Computed values

Task: estimate the r²SCAN result for tetragonal Mg3PdPt12 (P4/mmm).
Answer: bulk modulus 217 GPa

Q: What does optB88-vdW give for cubic UPt4Sn (F-43m)?
A: The density of states within about 0.2 eV of the Fermi level is 1.491 states/eV per atom, the spin polarisation near the Fermi level is 78.29 % and the largest spin moment on one atom is 2.089 μB.

Q: What does r2SCAN with spin–orbit coupling give for rhombohedral Ca3Ni6Pd2Pt (R-3m)?
A: The spin magnetisation is 0.18 T.

Task: estimate the r²SCAN result for orthorhombic Li2SOH2 (Pmn21).
Answer: volume 11.0 Å³ per atom

Q: What does r²SCAN give for monoclinic Ba2Ti6O11N2 (Cm)?
A: The gap slope with pressure is -4.1 meV/GPa, the calculated gap slope with log volume is 0.57 eV, the calculated least direct gap slope with log volume is 1.37 eV and the hydrostatic bulk modulus is 139 GPa.

Task: estimate the r2SCAN with HSE06 band edges result for a Lu self-interstitial in orthorhombic Lu3AlO6 (Cmc21).
Answer: unpaired electrons (charge +3) 0.00, unpaired electrons (charge +1) 0.00, unpaired electrons (charge 0) 1 and unpaired electrons (charge -2) 1

Task: estimate the r²SCAN result for tetragonal Sr3Ge2O7 (I4/mmm) (T = 600 K).
Answer: cubic forces at classical thermal displacements percent of harmonic 19, four phonon percent of heat carrying phonons scattering 11 and tunnelling percent of conductivity 18

Task: estimate the r²SCAN result for rhombohedral Zr3NbFe8 (R3m).
Answer: field gradient Vzz (Nb) -0.48 ×10²¹ V/m², field gradient's asymmetry (Nb) 0.00, quadrupole coupling size (Nb) 3.72 MHz and highest NQR line (Nb) 0.620 MHz

Task: estimate the r2SCAN+rVV10 result for I-42d CaGeN2(001) on Fm-3m BaO(100).
Answer: work of separation 1.68 J/m², shortest distance across 1.90 Å and interface dipole 2.22 eV

Task: estimate the rev-vdW-DF2 result for tetragonal Fe2CuCo2NiGa2 (P-4m2).
Answer: density of states within about 0.4 eV of the Fermi level 0.746 states/eV per atom, spin polarisation near the Fermi level -44.13 % and largest spin moment on one atom 2.469 μB

Task: estimate the r2SCAN shifted to the HSE06 gap result for orthorhombic CsMgNpF6 (Imma).
Answer: refractive index at long wavelengths 1.51, electronic permittivity 2.28, refractive index at 589 nm 1.52, birefringence at long wavelengths 0.033, birefringence at 589 nm 0.037 and Abbe number 64

Task: estimate the r2SCAN+rVV10 result for a film of barium magnesium tungstate (110) on boron arsenide (110).
Answer: work of separation 0.84 J/m², shortest distance across 1.43 Å and interface dipole -1.85 eV

Q: What does r²SCAN give for monoclinic Ba3In4Sn7 (C2/m)?
A: The mean Bader basin volume (Ba) is 29.2 Å³, the mean Bader basin volume (In) is 28.8 Å³ and the mean Bader basin volume (Sn) is 33.5 Å³.

Q: What does r²SCAN give for rhombohedral Ir2Te3 (R-3c)?
A: The plasma frequency is 0.54 eV, the rms Fermi velocity is 2.43 ×10⁵ m/s, the resistivity times mean free path is 462 ×10⁻¹⁶ Ω m², the lowest plasma frequency is 0.53 eV, the highest plasma frequency is 0.55 eV and the resistivity times mean free path along best axis is 449 ×10⁻¹⁶ Ω m².

Task: estimate the r²SCAN result for Ni5Ge3 (C2/c) (remark: without LO-TO splitting).
Answer: top optical phonon 315 cm⁻¹

Task: estimate the r²SCAN result for LaPt5Al2 (Immm).
Answer: states at Fermi level with spin-orbit coupling 0.44 per eV per atom and cohesive energy with spin-orbit coupling 5.58 eV/atom